Calculated properties

r2SCAN meta-GGA run on yttrium oxide carbodiimide (Y2O2(CN2)) [P6_3/mmc, #194] finished: rms atomic displacement of yttrium per Cartesian direction at 0 K = 0.035 Å, rms atomic displacement of carbon per Cartesian direction at 0 K = 0.057 Å, rms atomic displacement of oxygen per Cartesian direction at 0 K = 0.053 Å, rms atomic displacement of nitrogen per Cartesian direction at 0 K = 0.064 Å
r2SCAN meta-GGA run on IrSiS [P2_1/c, #14] finished: rms atomic displacement of iridium per Cartesian direction at 0 K = 0.026 Å, rms atomic displacement of silicon per Cartesian direction at 0 K = 0.043 Å, rms atomic displacement of sulfur per Cartesian direction at 0 K = 0.043 Å
r2SCAN+U run on MgZnNiTi3O9 [P3, #143] finished: rms atomic displacement of magnesium per Cartesian direction at 0 K = 0.050 Å, rms atomic displacement of zinc per Cartesian direction at 0 K = 0.042 Å, rms atomic displacement of nickel per Cartesian direction at 0 K = 0.039 Å, rms atomic displacement of titanium per Cartesian direction at 0 K = 0.038 Å, rms atomic displacement of oxygen per Cartesian direction at 0 K = 0.053 Å
r2SCAN meta-GGA run on Ca2ScOsO6 [P2_1/c, #14] finished: rms atomic displacement of calcium per Cartesian direction at 0 K = 0.048 Å, rms atomic displacement of scandium per Cartesian direction at 0 K = 0.039 Å, rms atomic displacement of osmium per Cartesian direction at 0 K = 0.025 Å, rms atomic displacement of oxygen per Cartesian direction at 0 K = 0.056 Å
r2SCAN meta-GGA run on La2OSe2 [P2_1/c, #14] finished: rms atomic displacement of lanthanum per Cartesian direction at 0 K = 0.035 Å, rms atomic displacement of oxygen per Cartesian direction at 0 K = 0.061 Å, rms atomic displacement of selenium per Cartesian direction at 0 K = 0.044 Å
r2SCAN meta-GGA run on NaCuO [I4/mmm, #139] finished: rms atomic displacement of sodium per Cartesian direction at 0 K = 0.064 Å, rms atomic displacement of copper per Cartesian direction at 0 K = 0.048 Å, rms atomic displacement of oxygen per Cartesian direction at 0 K = 0.059 Å
r2SCAN meta-GGA run on marcasite-type osmium diphosphide [Pnnm, #58] finished: rms atomic displacement of osmium per Cartesian direction at 0 K = 0.024 Å, rms atomic displacement of phosphorus per Cartesian direction at 0 K = 0.040 Å
r2SCAN meta-GGA run on double perovskite LiLa2SbO6 finished: rms atomic displacement of lithium per Cartesian direction at 0 K = 0.092 Å, rms atomic displacement of lanthanum per Cartesian direction at 0 K = 0.034 Å, rms atomic displacement of antimony per Cartesian direction at 0 K = 0.029 Å, rms atomic displacement of oxygen per Cartesian direction at 0 K = 0.058 Å
r2SCAN+U run on BiNi2InO6 [R3, #146] finished: rms atomic displacement of bismuth per Cartesian direction at 0 K = 0.026 Å, rms atomic displacement of nickel per Cartesian direction at 0 K = 0.038 Å, rms atomic displacement of indium per Cartesian direction at 0 K = 0.033 Å, rms atomic displacement of oxygen per Cartesian direction at 0 K = 0.053 Å
r2SCAN+U run on Sr4MnF10 [I4/m, #87] finished: rms atomic displacement of strontium per Cartesian direction at 0 K = 0.039 Å, rms atomic displacement of manganese per Cartesian direction at 0 K = 0.049 Å, rms atomic displacement of fluorine per Cartesian direction at 0 K = 0.066 Å
r2SCAN meta-GGA run on ZnGaAlS4 [I-4, #82] finished: rms atomic displacement of zinc per Cartesian direction at 0 K = 0.048 Å, rms atomic displacement of gallium per Cartesian direction at 0 K = 0.043 Å, rms atomic displacement of aluminum per Cartesian direction at 0 K = 0.051 Å, rms atomic displacement of sulfur per Cartesian direction at 0 K = 0.051 Å
r2SCAN+rVV10 run on RbAuTe [Pmma, #51] finished: rms atomic displacement of rubidium per Cartesian direction at 0 K = 0.057 Å, rms atomic displacement of gold per Cartesian direction at 0 K = 0.042 Å, rms atomic displacement of tellurium per Cartesian direction at 0 K = 0.045 Å
r2SCAN meta-GGA run on Ba5(BO3)3(CN) [C222_1, #20] finished: rms atomic displacement of barium per Cartesian direction at 0 K = 0.039 Å, rms atomic displacement of boron per Cartesian direction at 0 K = 0.056 Å, rms atomic displacement of carbon per Cartesian direction at 0 K = 0.087 Å, rms atomic displacement of oxygen per Cartesian direction at 0 K = 0.066 Å, rms atomic displacement of nitrogen per Cartesian direction at 0 K = 0.090 Å
r2SCAN+U run on MgNiF5 [P2_1/c, #14] finished: rms atomic displacement of magnesium per Cartesian direction at 0 K = 0.053 Å, rms atomic displacement of nickel per Cartesian direction at 0 K = 0.037 Å, rms atomic displacement of fluorine per Cartesian direction at 0 K = 0.062 Å